Computed values

Calculations on Ca3Cu3(PO4)4 [P21/c, monoclinic] with r2SCAN meta-GGA yield a magnetic moment per formula unit of 1.00 μB.